First-principles data

CaPd4As2 (Cmmm) / r2SCAN meta-GGA / magnitude of CQ(As) 106 MHz / highest ν_NQR(As) 53.1 MHz
TiMoAs (No. 189) / r2SCAN meta-GGA / magnitude of CQ(Mo) 1.84 MHz / highest ν_NQR(Mo) 0.549 MHz
MgCrP2O7 (P-1) / r²SCAN+U / magnitude of CQ(Cr) 4.39 MHz / highest ν_NQR(Cr) 2.23 MHz
Ca3ZnAl3Si2 (No. 189) / r2SCAN meta-GGA / magnitude of CQ(Zn) 0.322 MHz / highest ν_NQR(Zn) 0.096 MHz / Vzz at the Al nucleus 0.31 ×10²¹ V/m² / EFG asymmetry parameter η at the Al site 0.49 / magnitude of CQ(Al) 1.09 MHz / highest ν_NQR(Al) 0.312 MHz
K2SrZn2O4 (No. 12) / r2SCAN meta-GGA / magnitude of CQ(Sr) 67.8 MHz / highest ν_NQR(Sr) 11.1 MHz / Vzz at the Zn nucleus -11.8 ×10²¹ V/m² / EFG asymmetry parameter η at the Zn site 0.28 / magnitude of CQ(Zn) 34.7 MHz / highest ν_NQR(Zn) 10.3 MHz
LiBiCdF6 (No. 163) / r2SCAN meta-GGA / magnitude of CQ(Bi) 33.4 MHz / highest ν_NQR(Bi) 5.57 MHz / Vzz at the Cd nucleus 3.93 ×10²¹ V/m² / EFG asymmetry parameter η at the Cd site 0.00 / Vzz at the F nucleus 6.35 ×10²¹ V/m² / EFG asymmetry parameter η at the F site 0.76
NH4NaNi3(P2O7)2·2H2O (No. 15) / r²SCAN+U / magnitude of CQ(N) 0.403 MHz / highest ν_NQR(N) 0.393 MHz
K3Mg2VF9 (No. 164) / r²SCAN+U / magnitude of CQ(V) 0.148 MHz / highest ν_NQR(V) 0.032 MHz
CsNaZnBr4 (No. 11) / r²SCAN+rVV10 / magnitude of CQ(Na) 1.59 MHz / highest ν_NQR(Na) 0.802 MHz / Vzz at the Zn nucleus -1.07 ×10²¹ V/m² / EFG asymmetry parameter η at the Zn site 0.69 / magnitude of CQ(Zn) 3.15 MHz / highest ν_NQR(Zn) 0.876 MHz
NaLi2PS4 (No. 121) / r2SCAN meta-GGA / magnitude of CQ(Li) 0.120 MHz / highest ν_NQR(Li) 0.060 MHz / Vzz at the P nucleus 0.192 ×10²¹ V/m² / EFG asymmetry parameter η at the P site 0.00 / Vzz at the S nucleus 19.6 ×10²¹ V/m² / EFG asymmetry parameter η at the S site 0.02
La2PdZn7 (P-4m2) / r2SCAN meta-GGA / magnitude of CQ(Pd) 144 MHz / highest ν_NQR(Pd) 43.1 MHz
ZnSc2VO6 (No. 1) / r²SCAN+U / magnitude of CQ(V) 7.88 MHz / highest ν_NQR(V) 1.68 MHz